Simulation summary

Within r2SCAN, Hf3Mo2C2N3 (R3m) is found to have a unit cell volume (hexagonal axes, Z = 3) of 344.1 Å³. Within r²SCAN+D4, Y4As2S3 (P2/m) is found to have a unit cell volume of 454.3 Å³, a number of atoms in the cell of 18 and a volume per atom of 25.24 Å³.